First-principles data

We ran PET-OMat-S (machine-learned potential) on Li2HfZr3N6 (Cm) and found that its cell volume is 284.9 Å³ and its number of formula units Z is 2.